Calculated properties

[DFT-PBEsol] InGa2AsBi2 [I-4m2, tetragonal]: conventional cell volume (12 atoms) = 364.7 Å³
[MACE-MPA-0+D3(BJ) (machine-learned potential)] La2YAlO6 [P3m1, trigonal]: cell volume = 136.6 Å³, number of atoms in the cell = 10, volume per atom = 13.66 Å³
[DFT-r2SCAN] LaMn2Si3 [Cmcm, orthorhombic]: unit cell volume = 387.8 Å³, number of formula units Z = 4
[r2SCAN+U] Na6Mn2V4O15 [P2/c, monoclinic]: unit-cell volume (54 atoms) = 693.4 Å³
[PET-OMat-S (machine-learned potential)] Cs2InBr4Cl [I4mm, tetragonal]: unit cell volume (16 atoms) = 695.8 Å³
[MACE-MPA-0+D3(BJ) (machine-learned potential)] BiInOS2 [P4/nmm, tetragonal]: volume of the unit cell = 197.6 Å³, number of formula units Z = 2
[rigid-ion Morse (force field)] GeSiO4 [I-4, tetragonal] (remark: doubtful): volume of the unit cell (12 atoms) = 226.3 Å³
[DFT-r2SCAN] Ba2IrNbO6 [Fm-3m, cubic]: unit cell volume = 534.0 Å³, number of formula units Z = 4, volume per atom = 13.35 Å³
[r2SCAN+U] PtAu2CrO6 [Pc]: cell volume V = 491.2 Å³, number of atoms in the cell = 40
[DFT-r2SCAN] Hf9W4B [P63/mmc]: conventional cell volume = 537.9 Å³, number of atoms in the cell = 28, volume per atom = 19.21 Å³
[MACE-MPA-0 (machine-learned potential)] rhombohedral Ba2BiTaO6: cell volume V (hexagonal axes, 30 atoms) = 489.8 Å³, volume per atom = 16.33 Å³
[DFT-PBEsol] HfS2 [P42/mnm, tetragonal] (remark: doubtful): unit cell volume = 132.9 Å³, number of formula units Z = 2